Computed values

| Formula | Space group | Case | Functional | Result |
|---|---|---|---|---|
| MnTiP | Pnma, orthorhombic | double counting: fixed, bands: pbesol, kelvin: 600 | PBEsol+DMFT at 600 K with a fixed double counting, paramagnetic | energy gap from paramagnetic DMFT 0.0 eV; maximum single-axis long-lived local moment of the paramagnetic phase from DMFT 1.52 Bohr magnetons; largest DMFT instantaneous on-site magnetic moment (z component) 2.37 Bohr magnetons |
| orthorhombic MnCoSi | Pnma | - | r2SCAN+DMFT at 600 K with a fixed double counting, paramagnetic | energy gap from paramagnetic DMFT 0.0 eV; largest DMFT instantaneous on-site magnetic moment (z component) 2.98 Bohr magnetons; maximum single-axis long-lived local moment of the paramagnetic phase from DMFT 2.50 Bohr magnetons |
| Sn₃NiCo₃Zr₃ | P3m1, trigonal | double counting: fixed, bands: r2scan, kelvin: 600 | r2SCAN+DMFT at 600 K with a fixed double counting, paramagnetic | energy gap from paramagnetic DMFT 0.0 eV; maximum single-axis long-lived local moment of the paramagnetic phase from DMFT 0.77 Bohr magnetons; largest DMFT instantaneous on-site magnetic moment (z component) 1.50 Bohr magnetons |
| Ca2La6YNi3N9 | C2/m | double counting: fixed, bands: pbesol, kelvin: 600 | PBEsol+DMFT at 600 K with a fixed double counting, paramagnetic | energy gap from paramagnetic DMFT 0.0 eV; ratio of the DMFT effective mass to the band mass 2.75; Sommerfeld parameter γ per f.u. in dynamical mean-field theory (DMFT) 105.1 mJ/(mol K²); maximum single-axis long-lived local moment of the paramagnetic phase from DMFT 0.62 Bohr magnetons; largest DMFT instantaneous on-site magnetic moment (z component) 1.11 Bohr magnetons |